Calculated properties

Formula; Space group; Method; Average distance from Ta to its 10 nearest neighbors [Å]
TaWMo₂Ge₄Si₄; No. 44; DFT-r2SCAN; 2.686